DFT results

| formula | space group | system | experimental value | method | result |
|---|---|---|---|---|---|
| Ni₃Ta | - | (0001)-oriented slab, about 13 Å thick, with Co for the outermost Ni | - | PBEsol+DMFT | γ 16.692 mJ/(mol K²) |
| NiHf₂Ge | P2₁/m | - | - | r²SCAN | energy above hull (E_hull) 39 meV per atom; atomization energy per atom 5.97 eV per atom; DOS at the Fermi level 0.61 per eV per atom; γ_band 5.76 mJ/(mol K²); volumetric mass density 11.71 g/cm³; formation energy per atom including spin-orbit coupling -0.659 eV per atom |
| Ga₂Si₂O₇ | C2/c | - | - | r2SCAN, harmonic | band-edge frequency ratio f_upper/f_lower of the first phononic bandgap calculated with r2SCAN (1 if no gap exists) 1.06; phonon zero-point energy computed with the r2SCAN functional 90.7 meV per atom; phonon entropy at 298 K calculated with r2SCAN 163 J/(mol K) |
| Ba₂As₂O₅ | P2₁/c | - | - | r²SCAN | heat capacity at 50 K and constant volume 56.7 J/(mol K); heat capacity at 100 K and constant volume 110.7 J/(mol K); heat capacity at 200 K and constant volume 162.0 J/(mol K); heat capacity at 298 K and constant volume 187.2 J/(mol K); heat capacity at 600 K and constant volume 212.4 J/(mol K); heat capacity at 1000 K and constant volume 219.6 J/(mol K) |
| MnGeS₃ | P2₁/c | - | - | r2SCAN+rVV10 | heat capacity at 50 K and constant volume 31.0 J/(mol K); heat capacity at 100 K and constant volume 64.5 J/(mol K); heat capacity at 200 K and constant volume 99.0 J/(mol K); heat capacity at 298 K and constant volume 111.5 J/(mol K); heat capacity at 600 K and constant volume 121.0 J/(mol K); heat capacity at 1000 K and constant volume 123.5 J/(mol K) |
| Al₄Ga₂NiLa | P4/mmm | - | - | r²SCAN | energy above hull (E_hull) 0.0 meV per atom; atomization energy per atom 4.17 eV per atom; DOS at the Fermi level 0.18 per eV per atom; γ_band 3.36 mJ/(mol K²); volumetric mass density 5.14 g/cm³ |
| Sr2VO4Cl | Pbcm | - | - | r²SCAN | heat capacity at 50 K and constant volume 39.2 J/(mol K); heat capacity at 100 K and constant volume 89.6 J/(mol K); heat capacity at 200 K and constant volume 137.6 J/(mol K); heat capacity at 298 K and constant volume 160.0 J/(mol K); heat capacity at 600 K and constant volume 185.6 J/(mol K); heat capacity at 1000 K and constant volume 194.4 J/(mol K) |
| Co₅Te₆(101̄1) surface | R3̄ | 10.8 Å film | - | PBEsol+DMFT | γ 43.69 mJ/(mol K²) |
| Pd₇Sr₃Sb₂ | P2/m | - | - | r²SCAN | energy above hull (E_hull) 65 meV per atom; atomization energy per atom 3.95 eV per atom; DOS at the Fermi level 0.36 per eV per atom; γ_band 10.2 mJ/(mol K²); volumetric mass density 7.66 g/cm³; formation energy per atom including spin-orbit coupling -0.678 eV per atom |
| HfO₂ | P4₂/nmc | at 2.5 GPa | HfO2 (phase not stated) at ambient pressure: linear thermal expansion coefficient 6.5 10⁻⁶/K (technical insulator ceramic), linear thermal expansion coefficient 6.45 10⁻⁶/K (293 to 1973 K), linear thermal expansion coefficient 6.5 10⁻⁶/K (298 to 573 K, typical insulator ceramic), heat capacity 60.3 J/(mol K) (298 K) | r²SCAN | lowest ω_opt(Γ) (< 0 if imaginary) 85.71 cm-1; orientation-averaged linear thermal expansion coefficient αL(300 K) 9.133 ppm/K; CTE perpendicular to c at room temperature 7.781 ppm/K; linear expansion coefficient α∥c at room temperature 11.84 ppm/K; mean Gruneisen parameter ⟨γ⟩ (300 K) 2.032; CP(T = 300 K) 56.94 J/(mol K) |
| CeRhAsO | P4/nmm | - | - | r²SCAN | energy above hull (E_hull) 0.0 meV per atom; atomization energy per atom 5.92 eV per atom; DOS at the Fermi level 0.83 per eV per atom; γ_band 7.84 mJ/(mol K²); volumetric mass density 7.98 g/cm³ |
| ZnPtY | Cmcm | - | - | r²SCAN | energy above hull (E_hull) 25 meV per atom; atomization energy per atom 4.77 eV per atom; DOS at the Fermi level 0.46 per eV per atom; γ_band 3.27 mJ/(mol K²); volumetric mass density 9.98 g/cm³; formation energy per atom including spin-orbit coupling -0.999 eV per atom |
| Be₃NiCo₄GeSi | R3m | - | - | r2SCAN, harmonic, at constant volume | molar heat capacity at constant volume at 298 K (harmonic, r²SCAN) 206 J/(mol K) |
| Mn₂Nd | Ama2 | - | - | r²SCAN | energy above hull (E_hull) 27 meV per atom; DOS at the Fermi level 0.65 per eV per atom; γ_band 4.56 mJ/(mol K²); volumetric mass density 6.59 g/cm³; total magnetization excluding 4f moments 0.07 μB per formula unit |
| BaCe2Se3 | P-3m1 | - | - | r2SCAN+rVV10 | energy above hull (E_hull) 21 meV per atom; atomization energy per atom 5.37 eV per atom; DOS at the Fermi level 0.64 per eV per atom; γ_band 9.06 mJ/(mol K²); volumetric mass density 6.12 g/cm³ |
| InCoIrLu | F4̄3m | - | - | PBEsol+DMFT | γ 5.204 mJ/(mol K²) |
| Ba2Au7Al | P-4m2 | - | - | r²SCAN | energy above hull (E_hull) 111 meV per atom; atomization energy per atom 3.69 eV per atom; DOS at the Fermi level 0.34 per eV per atom; γ_band 7.9 mJ/(mol K²); volumetric mass density 11.55 g/cm³; formation energy per atom including spin-orbit coupling -0.528 eV per atom |
| Ni₁₃Pd₃ | P6̄m2 | at 5 GPa | - | PBEsol+DMFT | γ 352.5 mJ/(mol K²) |
| Zn₂AgPd₃Mg₃ | P6̄2m | - | - | r²SCAN | energy above hull (E_hull) 104 meV per atom; atomization energy per atom 3.01 eV per atom; DOS at the Fermi level 0.31 per eV per atom; γ_band 6.57 mJ/(mol K²); volumetric mass density 7.43 g/cm³ |
| Pd₂Hf₃Si₄ | C2/m | - | - | r²SCAN | energy above hull (E_hull) 91 meV per atom; atomization energy per atom 5.86 eV per atom; DOS at the Fermi level 0.35 per eV per atom; γ_band 7.47 mJ/(mol K²); volumetric mass density 9.80 g/cm³; formation energy per atom including spin-orbit coupling -0.750 eV per atom |
| NbZrCN | Pmma | +0.5% biaxial strain in the (001) plane | - | PBEsol+DMFT | γ 1.900 mJ/(mol K²) |
| AuHf₃C | Cmcm | - | - | r²SCAN | energy above hull (E_hull) 0.0 meV per atom; atomization energy per atom 6.79 eV per atom; DOS at the Fermi level 0.43 per eV per atom; γ_band 5.10 mJ/(mol K²); volumetric mass density 14.21 g/cm³; formation energy per atom including spin-orbit coupling -0.792 eV per atom |
| AlHgSr | Imm2 | - | - | r²SCAN | energy above hull (E_hull) 0.0 meV per atom; atomization energy per atom 2.41 eV per atom; DOS at the Fermi level 0.41 per eV per atom; γ_band 2.88 mJ/(mol K²); volumetric mass density 6.65 g/cm³; formation energy per atom including spin-orbit coupling -0.508 eV per atom |
| ZnRhBa | P6̄m2 | - | - | r²SCAN | energy above hull (E_hull) 73 meV per atom; atomization energy per atom 3.31 eV per atom; DOS at the Fermi level 0.35 per eV per atom; γ_band 2.46 mJ/(mol K²); volumetric mass density 6.68 g/cm³ |
| H₂SeO₄ | P2₁2₁2₁ | - | - | r2SCAN+rVV10 | lattice vibrational entropy at 100 K 38.5 J/(mol K); lattice vibrational entropy at 200 K 81.2 J/(mol K); lattice vibrational entropy at 298 K 116.2 J/(mol K); lattice vibrational entropy at 600 K 198.8 J/(mol K); lattice vibrational entropy at 1000 K 272.3 J/(mol K) |
| AuSb₂F₁₂ | P1̄ | - | - | r2SCAN+rVV10 | heat capacity at 50 K and constant volume 84 J/(mol K); heat capacity at 100 K and constant volume 165 J/(mol K); heat capacity at 200 K and constant volume 258 J/(mol K); heat capacity at 298 K and constant volume 304 J/(mol K); heat capacity at 600 K and constant volume 352 J/(mol K); heat capacity at 1000 K and constant volume 366 J/(mol K) |
| Ti₈N₅ | R3̄m | - | - | r2SCAN, harmonic | band-edge frequency ratio f_upper/f_lower of the first phononic bandgap calculated with r2SCAN (1 if no gap exists) 1.21; phonon zero-point energy computed with the r2SCAN functional 69.9 meV per atom; phonon entropy at 298 K calculated with r2SCAN 212 J/(mol K) |
| Au₂YBaGe₂ | P3̄m1 | - | - | r²SCAN | energy above hull (E_hull) 8 meV per atom; atomization energy per atom 4.29 eV per atom; DOS at the Fermi level 0.61 per eV per atom; γ_band 8.64 mJ/(mol K²); volumetric mass density 8.71 g/cm³; formation energy per atom including spin-orbit coupling -0.849 eV per atom |
| ZnLa₂Se₄ | Fd3̄m | - | - | r2SCAN+rVV10 | heat capacity at 50 K and constant volume 78.4 J/(mol K); heat capacity at 100 K and constant volume 135.8 J/(mol K); heat capacity at 200 K and constant volume 163.1 J/(mol K); heat capacity at 298 K and constant volume 169.4 J/(mol K); heat capacity at 600 K and constant volume 173.6 J/(mol K); heat capacity at 1000 K and constant volume 174.3 J/(mol K) |
| CuPd₄Pt₃ | I4/mmm | at 15 GPa | - | PBEsol+DMFT | γ 24.344 mJ/(mol K²) |
| IrFeMn₂ | I4/mmm | - | - | r²SCAN | atomization energy per atom 4.79 eV per atom; DOS at the Fermi level 0.62 per eV per atom; γ_band 5.80 mJ/(mol K²); volumetric mass density 11.26 g/cm³; formation energy per atom including spin-orbit coupling -0.231 eV per atom |
| AuPt₉Ni₂ | P4/mmm | - | - | r²SCAN | energy above hull (E_hull) 34 meV per atom; atomization energy per atom 5.36 eV per atom; DOS at the Fermi level 1.21 per eV per atom; γ_band 34.3 mJ/(mol K²); volumetric mass density 19.36 g/cm³; formation energy per atom including spin-orbit coupling -0.031 eV per atom |